{"compound": "tetragonal Li2CdNpF8 (lithium cadmium neptunium fluoride)", "space_group": "I-4, No. 82", "method": "r2SCAN+U", "net spin moment [Bohr magnetons per atom]": 0.25}
{"compound": "Zr2NiZn", "space_group": "P4/mmm", "method": "DFT-r2SCAN", "remark": "metallic, and in good metals electrons carry most of the heat", "bulk modulus divided by modulus of rigidity": 3.07, "longitudinal sound velocity [km s⁻¹]": 4.88, "transverse acoustic velocity [km s⁻¹]": 2.32, "average speed of sound [km s⁻¹]": 2.61, "Debye temperature (Θ_D) [K]": 300, "minimum lattice thermal conductivity [W/(m K)]": 0.79}
{"compound": "alpha-Dy2S3", "method": "DFT-r2SCAN", "vibrational Helmholtz free energy at 50 K [meV atom⁻¹]": 34, "vibrational Helmholtz free energy at 100 K [meV atom⁻¹]": 31, "vibrational Helmholtz free energy at 200 K [meV atom⁻¹]": 13, "vibrational Helmholtz free energy at 298 K [meV atom⁻¹]": -15, "vibrational Helmholtz free energy at 600 K [meV atom⁻¹]": -143, "vibrational Helmholtz free energy at 1000 K [meV atom⁻¹]": -373}
{"compound": "cubic intermetallic Pt2HfGa", "space_group": "Fm-3m, No. 225", "method": "DFT-r2SCAN", "interband ε_2 at 3 eV": 7.8, "interband ε_2 at 5 eV": 12}
{"compound": "monoclinic In2CrZr2S6 (indium chromium zirconium sulfide)", "space_group": "C2/m, No. 12", "method": "r2SCAN+U+rVV10 and PBEsol+U", "remark": "has imaginary modes", "high-frequency relative permittivity": 13.7, "refractive index": 3.70, "birefringence": 0.557, "reflectivity below the band gap": 0.330, "electronic polarizability volume [Å³ per formula unit]": 49.7, "ω_LO,max [cm⁻¹]": 337}
{"compound": "trigonal YCoTeO6", "space_group": "P-31c, No. 163", "system": "at 600 kelvin", "method": "r2SCAN+U", "phonon frequency at which cumulative κ_lat reaches 50% of the total [cm⁻¹]": 81, "phonon frequency at which cumulative κ_lat reaches 90% of the total [cm⁻¹]": 218}
{"compound": "rhombohedral Hg6Ti2VS6 (mercury titanium vanadium sulfide)", "space_group": "R-3, No. 148", "method": "DFT-r2SCAN", "remark": "with spin-orbit coupling", "E_compound − E_competing phases [meV atom⁻¹]": 59}
{"compound": "orthorhombic RbPSe6", "space_group": "Pca21, No. 29", "system": "(010) surface, Se termination above Se and 2 Se, from the bulk band edges", "method": "r2SCAN+rVV10", "surface ionization potential [eV]": 5.80}
{"compound": "orthorhombic Cd3Hg2S4Te", "space_group": "Imm2, No. 44", "system": "+1.5% isotropic strain within the (100) plane", "method": "DFT-r2SCAN", "frequency of the lowest Γ-point optical mode (negative values denote imaginary frequencies) [cm⁻¹]": 14.54}
{"compound": "tetragonal GaAlSb2 (gallium aluminum antimonide)", "space_group": "P-4m2, No. 115", "method": "r2SCAN and r2SCAN+rVV10", "high-frequency relative permittivity": 12.4, "ionic contribution to the dielectric constant": 1.24, "refractive index": 3.52, "birefringence": 0.003, "reflectivity below the band gap": 0.311, "electronic polarizability volume [Å³ per formula unit]": 21.8}
{"compound": "monoclinic SrBiCoRuO6", "space_group": "Pc, No. 7", "method": "DFT-HSE06", "largest unsigned sphere-projected magnetic moment among cobalt sites [μB]": 2.61, "largest unsigned sphere-projected magnetic moment among ruthenium sites [μB]": 1.57, "largest unsigned sphere-projected magnetic moment among oxygen sites [μB]": 0.23}
{"compound": "orthorhombic Ca5GeBi2", "space_group": "Pnma, No. 62", "method": "r2SCAN+rVV10 shifted to the HSE06 gap", "refractive index for 589 nm light polarised parallel to the a-axis": 4.27, "n_b(589 nm)": 4.04, "refractive index for 589 nm light polarised parallel to the c-axis": 4.26}
{"compound": "monoclinic ScB3N4", "space_group": "Pm, No. 6", "method": "RPA@r2SCAN", "ΔE_f [eV atom⁻¹]": -0.99}
{"compound": "rhombohedral HgCdS2 (mercury cadmium sulfide)", "space_group": "R-3m, No. 166", "method": "r2SCAN+rVV10", "computed E_g (direct) [eV]": 1.22, "computed SOC-corrected band gap [eV]": 1.09}
{"compound": "Y2Ru2Ir3B4", "space_group": "Fmmm", "method": "DFT-r2SCAN", "interband ε_2 at 3 eV": 13, "interband ε_2 at 5 eV": 8.8}
{"compound": "tetragonal intermetallic RuAl2", "space_group": "I4/mmm, No. 139", "system": "hole-type charge carriers", "method": "HSE06 + SOC", "thermopower at 900 K for a doping level of 1e+18 cm⁻³ [uV/K]": 198, "thermopower at 900 K for a doping level of 1e+19 cm⁻³ [uV/K]": 260, "thermopower at 900 K for a doping level of 1e+20 cm⁻³ [uV/K]": 216, "thermopower at 900 K for a doping level of 1e+21 cm⁻³ [uV/K]": 105}
{"compound": "orthorhombic Sr2AgF8 (strontium silver fluoride)", "space_group": "Immm, No. 71", "method": "DFT-r2SCAN", "cohesive energy [eV atom⁻¹]": 3.96, "volumetric mass density [g/cm³]": 4.98}
{"compound": "orthorhombic YbNiGe (ytterbium nickel germanide)", "space_group": "Pnma, No. 62", "method": "DFT-r2SCAN", "real part of the dielectric function at 633 nm": 0.89, "imaginary part of the dielectric constant at a wavelength of 633 nm": 16}
{"compound": "tetragonal intermetallic Ti6Nb4CoPd", "space_group": "I4/mmm, No. 139", "system": "+0.5% isotropic strain within the (110) plane", "method": "MACE-MPA-0 (machine-learned potential)", "E(ε) − E(0) [meV atom⁻¹]": 0.169, "average in-plane stress (tensile positive) [GPa]": 0.321}
{"compound": "monoclinic intermetallic Lu3HfPd4", "space_group": "Cm, No. 8", "system": "+1.6% axial strain in the [001] direction", "method": "DFT-PBEsol", "frequency of the lowest Γ-point optical mode (negative values denote imaginary frequencies) [cm⁻¹]": 23.71}
{"compound": "rhombohedral intermetallic Sc4AuZnGa2", "space_group": "R-3m, No. 166", "method": "DFT-r2SCAN", "product of resistivity and electron mean free path along the least favourable axis [×10⁻¹⁶ Ω m²]": 19.1}
{"compound": "La5Ru3In2", "space_group": "I213", "method": "DFT-r2SCAN", "volume-normalized absorption cross section of a small nanosphere in water (400–700 nm) [μm²/μm³]": 12, "volume-normalized absorption cross section of a small nanosphere in water (700–1350 nm) [μm²/μm³]": 4.5}
{"compound": "cubic Cs2LiY(BH4)6", "space_group": "Fm-3, No. 202", "method": "DFT-r2SCAN", "heat capacity per unit mass at constant volume and 298 K [kJ/(kg K)]": 0.805}
{"compound": "rhombohedral ZnMnTeSe", "space_group": "R3m, No. 160", "system": "at 300 kelvin", "method": "r2SCAN+rVV10", "phonon frequency at which cumulative κ_lat reaches 50% of the total [cm⁻¹]": 35, "phonon frequency at which cumulative κ_lat reaches 90% of the total [cm⁻¹]": 76}
{"compound": "tetragonal LaScAl2O6 (lanthanum scandium aluminum oxide)", "space_group": "P4/mmm, No. 123", "system": "under 9 GPa pressure", "method": "DFT (LDA)", "computed electronic band gap [eV]": 2.01}
{"compound": "Au2Cd3", "space_group": "P-3m1", "method": "optB88-vdW", "C33 [GPa]": 144.8, "C44 [GPa]": 18.72, "ν_VRH": 0.386, "polycrystalline longitudinal elastic wave velocity v_l [km s⁻¹]": 3.142, "transverse wave speed c_T in a polycrystalline solid [km s⁻¹]": 1.352, "elastic Debye temperature θ_D [K]": 162.6}
{"compound": "orthorhombic Cs2PbO3 (cesium lead oxide)", "space_group": "Cmcm, No. 63", "method": "r2SCAN shifted to the HSE06 gap", "long-wavelength refractive index": 1.93, "high-frequency relative permittivity": 3.73, "n(589 nm)": 2.02, "zero-frequency electronic birefringence Δn(0)": 0.029, "refractive-index anisotropy at 589 nm": 0.043, "Abbe's number": 13}
{"compound": "rhombohedral K2Ge(OH)6", "space_group": "R-3, No. 148", "method": "r2SCAN + SOC", "valence-band spin splitting Δ_v [meV]": 0.00, "valence-band spin-splitting coefficient α [eV Å]": 0.00, "spin splitting Δ_CB [meV]": 0.00, "SOC-induced spin-splitting parameter α (conduction band) [eV Å]": 0.00}
{"compound": "arsenopyrite-type RuSbTe", "space_group": "P21/c", "method": "DFT-HSE06", "computed electronic band gap [eV]": 1.07, "experimental value": "band gap = 0.5 eV"}
{"compound": "LaPt5", "space_group": "P6/mmm", "method": "DFT-r2SCAN", "phonon energy at which the cumulative resistivity at 77 K reaches 50% of its total [meV]": 8.9}
{"compound": "FeNi5", "space_group": "P4/mmm", "system": "+2% biaxial strain in the (001) plane", "method": "DFT-PBEsol", "lattice parameter along the a axis [angstrom]": 2.506, "length of lattice vector c [angstrom]": 10.21, "volumetric mass density [g/cm³]": 9.041, "mean nearest-neighbour (NN) spacing [angstrom]": 2.452, "shortest Ni–neighbor distance in the first coordination shell [angstrom]": 2.437, "longest Ni–X distance (X = first-shell neighbor) [angstrom]": 2.506}
{"compound": "cubic intermetallic HfNbRe2", "space_group": "Fm-3m, No. 225", "system": "spin-orbit: if heavy", "method": "Eliashberg theory (on r2SCAN's linear response, with PBEsol's spin-orbit correction)", "isotropic Eliashberg T_c (r2SCAN, SOC-corrected where applicable) [K]": 0.0, "anisotropic Eliashberg T_c (r2SCAN, with any spin-orbit correction) [K]": 0.0, "r2SCAN electron-phonon coupling constant λ including any spin-orbit correction": 0.24, "Allen-Dynes logarithmic average frequency ω_ln (r2SCAN, any SOC correction included) [meV]": 18.1, "linear specific heat coefficient γ_el (r2SCAN, incl. any SOC correction) [mJ/(mol K²)]": 5.72, "twice the first moment of the Eliashberg function α²F(ω) [meV²]": 96}